Computed values

Mg₂YPO₆ (R3)
functional: r2SCAN meta-GGA
computed band gap E_g: 5.42 eV

CsSc(CO₃)₂ (C2/c)
functional: HSE06 hybrid DFT
computed band gap E_g: 5.47 eV

BaSrMgP₂ (Cmc2₁)
functional: HSE06 hybrid DFT
computed band gap E_g: 1.64 eV

tetragonal silver gallium disulfide, (110) biaxial strain, ε = -0.8%
functional: HSE06 hybrid DFT
computed band gap E_g: 2.30 eV
experiment: unstrained AgGaS2 (I-42d): band gap 2.75 eV (298 K)

MnPo (F-43m)
functional: HSE06+D3
computed band gap E_g: 2.25 eV

Cs₄Pa₃NpS₁₂ (Im-3m)
functional: HSE06 hybrid DFT
computed band gap E_g: 0.84 eV

Mn₂TiO₅ (Cmcm)
functional: r2SCAN+U
computed band gap E_g: 1.17 eV

CH₄Sb₂Te (P2₁2₁2), at p = 0.5 GPa
functional: HSE06+D3
computed band gap E_g: 1.03 eV